Calculated properties

- YSi3N5 in P212121, N on Si's site, site 4a at 0.03 0.66 0.84: r2SCAN with HSE06 band edges (remark: further charges may be stable) no-phonon line energy for electron trapping by the defect in charge state +1 2.88 eV, lattice relaxation energy for electron capture by the +1 charge state 0.76 eV, mean energy of the phonons coupled to electron capture by a center of charge +1 98 meV, configuration-coordinate crossing-point barrier for electron capture by the +1 charge state 1.48 eV, photoluminescence peak energy for radiative recombination of a conduction-band electron with the defect in charge state +1 2.12 eV, luminescence band width at 300 K for capture of an electron by the defect with charge +1 0.66 eV
- BCdPt2 in P-3m1: HSE06 computed band gap 0.0 eV
- LaMnS3 in Pnma: r2SCAN (remark: has imaginary modes) lowest phonon frequency ω_min (imaginary shown as negative) -92 1/cm
- ordered Sc1.5Al0.5N in P6_3/mmc, (10-11) surface plane: r2SCAN E_surf 1.6 J m⁻²
- K2Cd(SeO3)2 in R-3m, interstitial O, in the growth that favours it most: r2SCAN with HSE06 band edges (remark: further charges may be stable) E_form (EF at midgap) 1.87 eV
- Mg4Y3 in I4/mmm: r2SCAN ε2^inter(3 eV) 9.8, ε2^inter(5 eV) 3.2
- Pd7Bi3 in C2/m: r2SCAN L* 83, CIELAB a* 0.00, CIELAB b* 1, C* 1
- Cu2InCrO4 in P-3m1: r2SCAN+U shifted to the HSE06 gap computed absorption onset relative to the band gap 1.55 eV, photon energy at which the direct absorption coefficient reaches 10 μm⁻¹ 3.76 eV, optical absorption coefficient for vertical transitions at a wavelength of 589 nm 0.00 per μm, η_max of an ideal 0.5 μm thick solar cell (direct transitions only) 0.5 %
- 2H-NbS2 in P63/mmc, +2.4% biaxial strain in the (0001) plane, other dimensions held: rVV10 lowest q = 0 optical phonon frequency ν_opt (minus sign if imaginary) 29.59 1/cm
- MnNi2Y in R-3m: r2SCAN cell volume per atom 17 Å^3/atom
- Cs3AuO in P63/mmc: r2SCAN+D4 ΔHf -0.8 eV atom⁻¹
- ordered In0.5Al0.5S in C2/c: HSE06 (remark: without LO-TO splitting) top zone-centre optical mode 509 1/cm